DFT results

1. NaRhCl₆ [R3̄]: PBEsol+DMFT Sommerfeld coefficient 20.584 mJ/(mol K²)
2. Hf₈Pd₄As₃P [Cm]: PBEsol+DMFT Sommerfeld coefficient 20.35 mJ/(mol K²)
3. HfV₃Mg₂C₂ [P3m1]: PBEsol+DMFT Sommerfeld coefficient 24.392 mJ/(mol K²)
4. IrCoPtAl [P4mm], (110) surface, 3.9 Å film: PBEsol+DMFT Sommerfeld coefficient 140.28 mJ/(mol K²)
5. FeSi₂ [Fm3̄m], +3% shear strain between [110] and [001]: PBEsol+DMFT Sommerfeld coefficient 9.408 mJ/(mol K²)
6. Hf₂V₃N₅ [P6̄m2]: PBEsol+DMFT Sommerfeld coefficient 11.65 mJ/(mol K²)
7. RuIrGa2 [P4/mmm]: PBEsol+DMFT Sommerfeld coefficient 2.928 mJ/(mol K²)
8. Cr₃Ru₄Zn [R3̄m]: PBEsol+DMFT Sommerfeld coefficient 58.992 mJ/(mol K²)